Calculated properties

Crystal	Symmetry	Method	Result
C2 Ca2 I1	#2	DFT (r2SCAN)	interband ε2 (3 eV) 2.0; interband ε2 (5 eV) 1.7
C1 Co1 Sc2 Zn1	#123	DFT (r2SCAN)	interband ε2 (3 eV) 12; interband ε2 (5 eV) 6.7
Mn7 N2 Zn1	#123	DFT (r2SCAN)	interband ε2 (0.5 eV) 36; interband ε2 (0.75 eV) 26; interband ε2 (1 eV) 21; interband ε2 (1.25 eV) 20; interband ε2 (1.5 eV) 20; interband ε2 (2 eV) 19
Ca3Ni2Ga3	Cmcm	DFT (r2SCAN)	interband ε2 (3 eV) 7.2; interband ε2 (5 eV) 3.8
Ag1 Ba1 Ga2 Zn1	#119	DFT (r2SCAN)	interband ε2 (0.5 eV) 72; interband ε2 (0.75 eV) 36; interband ε2 (1 eV) 24; interband ε2 (1.25 eV) 21; interband ε2 (1.5 eV) 18; interband ε2 (2 eV) 16
Ca1 P2 Rh2	#164	DFT (r2SCAN)	interband ε2 (3 eV) 9.2; interband ε2 (5 eV) 4.6
Ba2CaPt2	Immm	DFT (r2SCAN)	interband ε2 (3 eV) 7.7; interband ε2 (5 eV) 4.5
Ba2 Ge4 Ni1 Zn3	#115	DFT (r2SCAN)	interband ε2 (0.5 eV) 81; interband ε2 (0.75 eV) 51; interband ε2 (1 eV) 27; interband ε2 (1.25 eV) 17; interband ε2 (1.5 eV) 12; interband ε2 (2 eV) 14
V6GeSi	Pm-3	DFT (r2SCAN)	interband ε2 (0.5 eV) 76; interband ε2 (0.75 eV) 47; interband ε2 (1 eV) 40; interband ε2 (1.25 eV) 45; interband ε2 (1.5 eV) 33; interband ε2 (2 eV) 32
Ga3 Ir1 Sc8	#186	DFT (r2SCAN)	interband ε2 (3 eV) 13; interband ε2 (5 eV) 7.2
YPdSn	Pnma	DFT (r2SCAN)	interband ε2 (3 eV) 10; interband ε2 (5 eV) 7.8
Y3AgZn8	R3m	DFT (r2SCAN)	interband ε2 (0.5 eV) 116; interband ε2 (0.75 eV) 68; interband ε2 (1 eV) 55; interband ε2 (1.25 eV) 35; interband ε2 (1.5 eV) 23; interband ε2 (2 eV) 20